Within r2SCAN+U, K2MnF5 (potassium pentafluoromanganate(III)) (C2/c) is found to have a net moment of 0.00 μB per formula unit.
MoReS3Te (P3m1) was studied in PBE, where its net moment per formula unit equals 0.00 μB.
Within r2SCAN+U+rVV10, Rb2MnCl5 (I4mm) is found to have a net moment of 4.0 μB/formula unit.
Within HSE06, wurtzite beryllium telluride (P63mc) is found to have a total magnetic moment per formula unit of 0.00 μB.
Within r2SCAN+D4, LiPH2Se2 (C2/m) is found to have a net magnetic moment of 0.00 μB/formula unit.
CaAcIn (P63/mmc) was studied in PBEsol, where its net moment equals 0.00 μB/formula unit.
Ba2NbN3 (Cmc21) was studied in r2SCAN+rVV10, where its net moment equals 0.00 μB per formula unit.
(N2O)(CF4)2(PF5)5 (Cm) was studied in r2SCAN+rVV10, where its total magnetic moment per formula unit equals 0.00 μB.